First-principles data

r2SCAN gives Ta3C2N [P-3m1] a ρ of 14.66 g/cm^3, an energy above the lowest-energy combination of other phases of 112 meV/atom, an atomization energy per atom of 8.11 eV atom⁻¹ and an electronic density of states at the Fermi level N(EF) of 0.34 per eV per atom.

r2SCAN+rVV10 predicts that KN3 (potassium azide) [R-3m] has a ρ of 2.10 g/cm^3, an energy above the lowest-energy combination of other phases of 60 meV/atom and an atomization energy per atom of 4.01 eV atom⁻¹. In experiments on KN3 (I4/mcm), the density is 2.04 g/cm³ (293 K).